Computed values

[r2SCAN meta-GGA] In3GaSbAs3 (R3m): unit cell volume (hexagonal axes) = 686.2 Å³, number of formula units Z = 3, volume per atom = 28.59 Å³
[HSEsol] SrO2 (I4/mmm, No. 139): volume of the conventional unit cell = 80.46 Å³, number of atoms in the cell = 6
[PET-OMat-S (machine-learned potential)] TiTaSiGe (Pmmm, No. 47): unit-cell volume = 127.7 Å³, number of formula units Z = 2
[SevenNet-l3i5+D3(BJ) (machine-learned potential)] AlN (F-43m, No. 216): cell volume = 83.59 Å³, number of atoms in the cell = 8
[HISS] In2GaAl2As5 (R3m): volume of the unit cell (hexagonal axes, 30 atoms) = 739.1 Å³
[r²SCAN+D4] GaGeI3Br2 (P-1, No. 2): conventional cell volume = 524.3 Å³, number of atoms in the cell = 14
[DFT-LDA] CaFe2B2 (I4/mmm, No. 139): unit cell volume = 121.7 Å³, number of atoms in the cell = 10
[GGA-PBE] LaLi2In (Fm-3m, No. 225): unit-cell volume (16 atoms) = 365.9 Å³